Compound, Space group, Case, Method, Result
ZnCoO(PO₄), P-1, -, r2SCAN+U, field gradient Vzz (Zn) -7.29 ×10²¹ V/m²; field gradient's asymmetry (Zn) 0.32; quadrupole coupling size (Zn) 21.5 MHz; highest NQR line (Zn) 6.33 MHz; field gradient Vzz (P) 1.51 ×10²¹ V/m²; field gradient's asymmetry (P) 0.87
Ag5Al, Cm, -, r²SCAN, volume 16.9 Å³ per atom
lanthanum germanide (LaGe), Cmcm, -, HSE06, transverse speed of sound in a polycrystal 2.645 km/s; elastic Debye temperature 291.0 K
MgCdS2, Pmmn, -, r²SCAN, lattice constant a 3.774 Å; lattice constant b 5.329 Å; lattice constant c 7.573 Å; density 4.380 g/cm³; mean distance to the nearest neighbour 2.626 Å; mean distance from S to its 6 nearest neighbours 2.671 Å
C₃S₂, Cmce, "[100], [010] shear strain component = +4.5%", r2SCAN+D3(BJ), energy relative to the unstrained cell 0.400 meV/atom; shear stress 0.137 GPa
Ge/AlP0.75Sb0.25 on AlP0.75Sb0.25(110), -, -, HSE06+SOC, hole barrier from the first layer into the second 1.061 eV; computed first layer's gap 0.697 eV; computed second layer's gap 1.536 eV
ScHfRhZn intermetallic, P4mm, -, r²SCAN, plasma frequency 4.41 eV; rms Fermi velocity 4.18 ×10⁵ m/s; resistivity times mean free path 11.9 ×10⁻¹⁶ Ω m²; lowest plasma frequency 3.88 eV; highest plasma frequency 4.65 eV; resistivity times mean free path along best axis 10.6 ×10⁻¹⁶ Ω m²
TiSn(PO₄)₂, P2₁/m, -, r²SCAN, elastic constant (C46) 1.8 GPa
Li₃SbS₃, R-3, -2% (0001) biaxial strain, r²SCAN, "hole mass (harmonic mean over directions) 0.764 m_e; energy relative to the unstrained cell 3.783 meV/atom; mean in-plane stress, positive in tension -1.378 GPa"
ordered CuInTe₁.₅S₀.₅, C2, hydrogen at an interstitial site (Hᵢ), HSE06, transition level above valence band (+1/-1) 0.73 eV; transition level below conduction band (+1/-1) 0.26 eV
Zr₂VPt₉ intermetallic, P4/mmm, -, r²SCAN, plasma frequency 2.87 eV; rms Fermi velocity 3.64 ×10⁵ m/s; resistivity times mean free path 25.9 ×10⁻¹⁶ Ω m²; lowest plasma frequency 2.42 eV; highest plasma frequency 3.08 eV; resistivity times mean free path along best axis 23.3 ×10⁻¹⁶ Ω m²
LaZn₄Ga₂ intermetallic, Cmmm, -, r²SCAN, states at the Fermi level per eV per atom of its element (La 5d) 0.62; states at the Fermi level per eV per atom of its element (La 4f) 0.12; states at the Fermi level per eV per atom of its element (Zn 3d) 0.010; states at the Fermi level per eV per atom of its element (Ga 4s) 0.056; states at the Fermi level per eV per atom of its element (Ga 4p) 0.32